Task: estimate the r2SCAN result for ZrSn2S6 (#12).
Answer: cell volume V 440.6 Å³, number of atoms in the cell 18 and volume per atom 24.48 Å³

Task: estimate the PBE result for BaCaTi2O6 (#123).
Answer: cell volume (10 atoms) 123.2 Å³

Task: estimate the PBEsol result for HfZn2Ga2 (#63).
Answer: volume of the unit cell (Z = 4) 315.4 Å³ and volume per atom 15.77 Å³

Q: What does PBEsol give for Ca2AlGaO5 (#8)?
A: The cell volume V is 422.1 Å³ and the number of atoms in the cell is 36.

Q: What does PBEsol give for β-tin?
A: The unit cell volume is 106.7 Å³, the number of atoms in the cell is 4 and the volume per atom is 26.68 Å³.

Q: What does PET-MAD-S 1.6 (machine-learned potential) give for In2Ga3AlAs6 (#156)?
A: The unit-cell volume is 296.4 Å³ and the number of atoms in the cell is 12.

Task: estimate the rVV10 result for TiCr2S6 (#12).
Answer: cell volume 328.3 Å³ and number of formula units Z 2

Q: What does PBEsol give for Be3ZnSe4 (#215)?
A: The unit cell volume (8 atoms) is 146.2 Å³.

Q: What does PET-OMat-S (machine-learned potential) give for iron digermanide (#69)?
A: The cell volume V is 349.3 Å³ and the number of formula units Z is 8.

Task: estimate the PET-MAD-S 1.6 (machine-learned potential) result for Zr5Zn4Ga (#123).
Answer: unit cell volume (Z = 1) 184.2 Å³

Q: What does PBEsol give for W2TiHf2N5 (#44)?
A: The cell volume is 208.8 Å³ and the number of atoms in the cell is 20.

Q: What does r²SCAN+rVV10 give for ScPaTe4 (#12)?
A: The unit cell volume is 412.0 Å³ and the number of formula units Z is 2.

Task: estimate the PBE result for Y2GaSn2As (#38).
Answer: volume of the unit cell 290.4 Å³, number of atoms in the cell 12 and volume per atom 24.20 Å³

Q: What does WC give for Ni2AgSn (#225)?
A: The cell volume is 227.5 Å³ and the number of atoms in the cell is 16.

Task: estimate the revPBE result for bcc molybdenum.
Answer: volume of the conventional unit cell 32.04 Å³ and number of atoms in the cell 2

Task: estimate the PBEsol result for Sn2PbSiO8 (#12).
Answer: cell volume 272.8 Å³, number of formula units Z 2 and volume per atom 11.37 Å³

Task: estimate the PBEsol result for aluminum niobate (#216).
Answer: conventional cell volume (24 atoms) 568.0 Å³ and volume per atom 23.67 Å³

Task: estimate the AM05 result for ordered Hf0.5Zr0.5W2 (#216).
Answer: unit-cell volume (24 atoms) 431.1 Å³

Task: estimate the BEEF-vdW result for mercuric sulfate (#31).
Answer: unit-cell volume (Z = 2) 167.4 Å³

Task: estimate the r²SCAN+rVV10 result for Sn2VO4F (#4).
Answer: unit cell volume (Z = 4) 425.3 Å³ and volume per atom 13.29 Å³

Task: estimate the r2SCAN result for MgNi4In (#216).
Answer: unit-cell volume (24 atoms) 314.9 Å³ and volume per atom 13.12 Å³

Q: What does rev-vdW-DF2 give for SnZnS2 (#187)?
A: The volume of the unit cell (Z = 2) is 218.7 Å³ and the volume per atom is 27.34 Å³.

Q: What does PBEsol give for Al2PSb (Pmn21)?
A: The volume of the unit cell is 195.0 Å³ and the number of atoms in the cell is 8.

Task: estimate the PBE result for CaSrMn2O6 (#123) (remark: not the ground state).
Answer: unit-cell volume (10 atoms) 110.3 Å³